First-principles data

Formula, Space group, Functional, Result
Ca3Ag3Sn, C2/m, DFT (r2SCAN), shortest Ag–Sn distance 2.75 Å; first-neighbor distance r(Ag–Ag) 2.76 Å; shortest Ca–Ag distance 3.17 Å
Sm2Rh3Ge5, Ibam, DFT (r2SCAN), shortest Rh–Ge distance 2.39 Å; shortest Sm–Ge distance 2.99 Å
Rb4OSe, Fddd, r2SCAN+rVV10, shortest Rb–O distance 2.78 Å; shortest Rb–Se distance 3.36 Å
FeAs2O6, C2/m, r2SCAN+U, shortest As–O distance 1.83 Å; shortest Fe–O distance 2.17 Å
Hf2ZrAl, P4/mmm, DFT (r2SCAN), first-neighbor distance r(Hf–Hf) 3.07 Å; shortest Zr–Al distance 3.07 Å
LaFe2Ge2, I4/mmm, DFT (r2SCAN), shortest Fe–Ge distance 2.48 Å; shortest La–Ge distance 3.18 Å
K2MnSnF6, R-3, r2SCAN+U, shortest Mn–F distance 2.12 Å; shortest Sn–F distance 2.37 Å; shortest K–F distance 2.66 Å
Rb2MoF6, P-3m1, r2SCAN+U, shortest Mo–F distance 1.97 Å; shortest Rb–F distance 2.92 Å